Simulation summary

At the HSE06 level, monoclinic Ge4HfLa4Zr3 (C2/m) shows an electronic density of states near the Fermi level (within about 0.4 eV) of 1.032 states/eV per atom and an energy relative to the composition-weighted average of LaZrGe and LaHfGe in their I4/mmm forms of -0.137 meV per atom. According to PBEsol, cubic BCo6Sc2 (Fm-3m) has an electronic density of states near the Fermi level (within about 0.4 eV) of 1.263 states/eV per atom. According to AM05, NbCo3Ge2 (P63/mmc) has an electronic density of states near the Fermi level (within about 0.4 eV) of 0.730 states/eV per atom, a degree of spin polarisation around E_F of 2.43 % and a maximum atom-resolved spin moment of 0.062 μB. According to MVS, monoclinic MoNbS10Ta3 (Cm) (remark: doubtful: the average over energy may be far from the value at the Fermi level itself, and can even change the other way) has an electronic density of states near the Fermi level (within about 0.4 eV) of 0.503 states/eV per atom.